According to r2SCAN, Y5Ni2As (I4/mcm) has a unit cell volume of 737.3 Å³ and a number of atoms in the cell of 32.
According to PBE, Ta4Cu5Al3 (Amm2) has a unit cell volume (24 atoms) of 346.1 Å³ and a volume per atom of 14.42 Å³.
At the PBEsol level, selenium (Pm-3m) shows a unit cell volume (1 atom) of 21.62 Å³.
According to r2SCAN, Ni2IrB (Cmcm) has a unit cell volume of 163.0 Å³ and a number of formula units Z of 4.
According to r2SCAN, thallium(I) arsenate (P6_3) has a unit cell volume of 341.6 Å³ and a number of atoms in the cell of 16.
At the LDA level, InPS3 (Immm) shows a unit cell volume (Z = 4) of 425.5 Å³ and a volume per atom of 21.28 Å³.
At the PBE level, Ga2AlP2As (P3m1) shows a unit cell volume of 132.2 Å³ and a number of formula units Z of 1.
At the PBEsol level, Li4Cl3Br (C2/m) shows a unit cell volume of 273.7 Å³, a number of formula units Z of 2 and a volume per atom of 17.11 Å³.
According to HSE06+D3(BJ), orthorhombic antimony selenide has a unit cell volume (20 atoms) of 513.0 Å³ and a volume per atom of 25.65 Å³.
According to PBEsol, Hf2ZrTiN4 (Cm) has a unit cell volume of 176.0 Å³, a number of formula units Z of 2 and a volume per atom of 11.00 Å³.
At the r2SCAN level, VCu (P21/m) shows a unit cell volume (Z = 20) of 502.0 Å³.
According to r²SCAN+rVV10, AlV4Te8 (F-43m) has a unit cell volume (52 atoms) of 1369 Å³.
According to PBE, PbCaFeTaO6 (F-43m) (remark: doubtful) has a unit cell volume of 478.2 Å³ and a number of formula units Z of 4.
At the SevenNet-l3i5 (machine-learned potential) level, YSiNO2 (Imma) shows a unit cell volume of 194.3 Å³ and a number of formula units Z of 4.
At the PBE level, ZrReAl (Cmcm) shows a unit cell volume of 414.7 Å³ and a number of formula units Z of 8.
At the PBEsol level, La2Ag3Si (Pmm2) shows a unit cell volume of 138.1 Å³ and a number of formula units Z of 1.